InAl₂AsSb₂ in #44 was studied in DFT (PBEsol), where its volume of the unit cell (12 atoms) equals 342.5 Å³.